intermetallic BaPt2Sn2 [P21/m]; r2SCAN; volume of the conventional unit cell 242.6 Å³; number of atoms in the cell 10; volume per atom 24.26 Å³
vanadium silicide (V3Si) [P4/mmm]; r2SCAN; volume of the conventional unit cell (Z = 1) 51.96 Å³; volume per atom 12.99 Å³
NaHoTi2O6 [Pbcm]; r2SCAN; volume of the conventional unit cell (40 atoms) 440.4 Å³
Si [C2/m]; PET-OMAD-S (machine-learned potential); volume of the conventional unit cell 333.2 Å³; number of atoms in the cell 16
ZrTiGe [P-62m]; r2SCAN; volume of the conventional unit cell (Z = 3) 163.2 Å³; volume per atom 18.13 Å³
intermetallic Fe3Pt6MnNi2 [C2/m]; HSE06 (remark: not the ground state); volume of the conventional unit cell (24 atoms) 340.2 Å³
scandium sulfide (Sc2S3) [C2/m]; PBE; volume of the conventional unit cell (20 atoms) 427.7 Å³
Sn4Ge4SeTe7 [Cm]; PET-MAD-S 1.6 (machine-learned potential); volume of the conventional unit cell 974.4 Å³; number of atoms in the cell 32
Al3AsSe3 [R3m]; r2SCAN; volume of the conventional unit cell (hexagonal axes) 491.3 Å³; number of atoms in the cell 21
indium gallium selenide (InGaSe3) [P61]; r2SCAN; volume of the conventional unit cell (Z = 6) 819.9 Å³
osbornite (TiN); rVV10; volume of the conventional unit cell 78.12 Å³; number of atoms in the cell 8
Ti2HfGeO8 [Pmm2]; MACE-MPA-0 (machine-learned potential); volume of the conventional unit cell 146.4 Å³; number of atoms in the cell 12; volume per atom 12.20 Å³
intermetallic Ta5Ni2 [I4/mmm]; PBEsol; volume of the conventional unit cell 218.5 Å³; number of atoms in the cell 14; volume per atom 15.61 Å³
cesium uranium selenide (CsUSe3) [Pm-3m]; r2SCAN+rVV10; volume of the conventional unit cell (5 atoms) 162.2 Å³
2H-Au; r2SCAN; volume of the conventional unit cell 35.26 Å³; number of atoms in the cell 2
lutetium yttrium oxide (LuYO4) [Cm]; PET-OMat-S+D3(BJ) (machine-learned potential); volume of the conventional unit cell 148.5 Å³; number of formula units Z 2; volume per atom 12.37 Å³